Computed values

r²SCAN with HSE06 band edges predicts that a Te interstitial (Te_{i}) in B3 BeTe (in the growth limit that most favours this defect) has an E_form (EF at midgap) of 4.39 eV.